Computed values

Compound, Space group, Case, Functional, Result
KCu2NbSe4, "Ama2, #40", "nitrogen at the selenium position, site 4b at 0.25 0.5 0.5, in the growth that favours it most", r²SCAN+rVV10 with HSE06 band edges, formation energy in the +1 charge state with the Fermi level at the valence band maximum 2.17 eV; formation energy in the 0 charge state with the Fermi level at the valence band maximum 2.40 eV; formation energy in the -1 charge state with the Fermi level at the valence band maximum 3.12 eV
Pt3BiSbSe2, "C2/m, #12", -, DFT (r2SCAN), volume 22.1 A^3/atom
Mg3(SO4)2(OH)2, P43212, -, DFT (r2SCAN), effective mass of electrons in the (001) plane 0.50 m_0; effective electron mass in the c direction 0.53 m_0
BaCa4Au5, "P4/mmm, #123", -, DFT (r2SCAN), Ba 5d partial density of states at the Fermi level per eV per Ba atom 1.00; Ca 3d partial density of states at the Fermi level per eV per Ca atom 0.59; Au 5d partial density of states at the Fermi level per eV per Au atom 0.048
Y6SnBi2Te3, C2/m, -, r²SCAN+rVV10, V_zz at the Sn nucleus 1.43 ×10²¹ V/m²; EFG asymmetry parameter η at the Sn site 0.01; V_zz at the Bi nucleus 3.88 ×10²¹ V/m²; EFG asymmetry parameter η at the Bi site 0.09; magnitude of C_Q(Bi) 39.6 MHz; highest pure quadrupole resonance frequency of bismuth 6.60 MHz
LaIr2Sn4, "Pnma, #62", -, DFT (r2SCAN), mean Bader charge on lanthanum atoms 1.43 e; mean Bader charge on iridium atoms -1.45 e; mean Bader charge on tin atoms 0.37 e
Ta2FeCo9, P4/mmm, -, DFT (r2SCAN), unscreened free-electron (Drude) plasma energy 3.41 eV; minimum Drude plasma frequency over polarization directions 2.77 eV; lowest plasmon energy 16.47 eV; solar-weighted absorptance of an optically thick sample 38 %; VLT (10 nm film) 12 %; hyperbolic spectral bandwidth Δ(ħω) 0.00 eV
Cu8Ge2As, "Immm, #71", -, DFT (r2SCAN), hyperbolic spectral bandwidth Δ(ħω) 0.00 eV; avg. Im ε_inter for λ from 800 to 2500 nm 31